Computed values

r2SCAN+rVV10 gives Nd3AgSiSe7 (P6_3, hexagonal) an entropy of lattice vibrations at 50 K of 60 J/(mol K), an entropy of lattice vibrations at 100 K of 174 J/(mol K), an entropy of lattice vibrations at 200 K of 342 J/(mol K), an entropy of lattice vibrations at 298 K of 452 J/(mol K), an entropy of lattice vibrations at 600 K of 655 J/(mol K) and an entropy of lattice vibrations at 1000 K of 806 J/(mol K).
DFT (r2SCAN) predicts that Zr3Ni8Al (R3m) has a formation energy relative to the convex hull of 57 meV/atom, a cohesive energy Ec of 5.27 eV per atom, a DOS at the Fermi level of 0.70 per eV per atom, a bare electronic specific heat coefficient γ of 19.8 mJ/(mol K²) and a mass density of 8.02 g/cm³.
DFT (r2SCAN) predicts that PbBi6O12 (R-3, rhombohedral) has a formation energy relative to the convex hull of 87 meV/atom, a cohesive energy Ec of 3.77 eV per atom, a DOS at the Fermi level of 0.47 per eV per atom, a bare electronic specific heat coefficient γ of 21.1 mJ/(mol K²), a mass density of 9.35 g/cm³ and a formation energy with SOC of -0.936 eV per atom.
DFT (r2SCAN) gives NaYSiS4 (P2_1, monoclinic) an entropy of lattice vibrations at 50 K of 22.4 J/(mol K), an entropy of lattice vibrations at 100 K of 68.6 J/(mol K), an entropy of lattice vibrations at 200 K of 148.4 J/(mol K), an entropy of lattice vibrations at 298 K of 206.5 J/(mol K), an entropy of lattice vibrations at 600 K of 319.9 J/(mol K) and an entropy of lattice vibrations at 1000 K of 407.4 J/(mol K).